| Formula | Symmetry | Functional | Lowest polar phonon frequency [cm^-1] |
|---|---|---|---|
| orthorhombic Gd3ScO6 | #36 | derived from displacements and Berry phases for the dielectric response (r2SCAN) | 85 |